Sr3Al2Si2 in #71, (010) face, 9.5 Å thick by r2SCAN -> average DOS within approximately ±0.2 eV of the Fermi level 0.487 states/eV per atom
NiPt3Si8 in #221 by SCAN+rVV10 -> reflectivity R(λ = 589 nm) 39.38 %, RI at 193 nm 2.122, imaginary refractive index (193 nm) 2.051
K2SnSe2 in P21/c, Ag on Sn's site by r2SCAN+rVV10, against HSE06's band edges -> acceptor ionization energy ΔEA from the valence band edge 0.77 eV, distance of the deepest charge transition level from the closer band edge 0.77 eV
ReNCl4 (rhenium nitride tetrachloride) in #79, negative charge carriers (e⁻) by HSE06+SOC -> thermopower S with 1e+18 carriers/cm³ at 900 K -736 uV/K, thermopower S with 1e+19 carriers/cm³ at 900 K -538 uV/K, thermopower S with 1e+20 carriers/cm³ at 900 K -341 uV/K, thermopower S with 1e+21 carriers/cm³ at 900 K -149 uV/K
YCo2NiGa4 in R-3m, -1% uniaxial strain along [0001] by r2SCAN+rVV10 -> atomic volume 15 A^3/atom
C6H11N3 in #15, substitutional P impurity at the N site, Wyckoff site 8f, x = 0.1, y = 0.07, z = 0.09, chemical potentials fixed by the decomposition phases by r2SCAN+rVV10 with HSE06 band edges (remark: further charges may be stable) -> formation energy with the Fermi level at midgap 1.24 eV
Sr2TiO4 (strontium orthotitanate) in #14 by r2SCAN -> ratio of bulk modulus to shear modulus 2.17, longitudinal speed of sound 5.59 km s⁻¹, transverse wave speed cT 2.99 km s⁻¹, Debye sound velocity vD 3.34 km s⁻¹, Debye temperature (ΘD) 398 K, lower limit of lattice thermal conductivity 1.0 W/mK
Li2O2 (lithium peroxide) in #189, substitutional C impurity at the O site, 4h position, fractional coordinates 1/3, 2/3, 0.19 by r2SCAN with HSE06 band edges (remark: further charges may be stable) -> (-1/-2) CTL above the VBM 2.26 eV, (-1/-2) CTL below the CBM 1.97 eV
Ba5SrIr4O18 in C2 by HSE06 -> calculated energy band gap 2.3 eV
Hf5ZrZn2O2 in #38, under an applied pressure of 8 GPa by PET-OMAD-S (machine-learned potential) -> atomic volume 15 A^3/atom
ScMg5Ag6 in #71 by r2SCAN -> g(EF) 0.40 per eV per atom
CaLa7 in #225 by r2SCAN -> principal EFG component Vzz at the Ca site 0.00 ×10²¹ V/m²